Calculated properties

| Compound | Space group | System | Functional | Mean lattice thermal conductivity in r2SCAN with dispersion forces at 300 K [W/(m K)] | Lattice thermal conductivity in its worst direction at 300 K by the Boltzmann equation in r2SCAN [W/(m K)] | Ratio of the best direction's lattice thermal conductivity to the worst's at 300 K by the Boltzmann equation in r2SCAN | Mean width of the phonons, as a share of their frequency, at 300 K by the Boltzmann equation in r2SCAN [%] | Share of the lattice thermal conductivity that is tunnelling between modes at 300 K by the Boltzmann equation in r2SCAN [%] |
|---|---|---|---|---|---|---|---|---|
| rhombohedral Be5 Po1 Te4 | R3m | temperature: 300 | Boltzmann equation in r2SCAN+rVV10 | 42.1 | 22.29 | 2.34 | 0.26 | 0.30 |